First-principles data

Q: What does GGA-PBEsol give for NpSbO6 (space group R-3)?
A: The magnetic moment is 0.00 μB/formula unit.

Q: What does MS1 give for rhombohedral perovskite PrNiO3?
A: The magnetic moment is 3.0 μB/formula unit.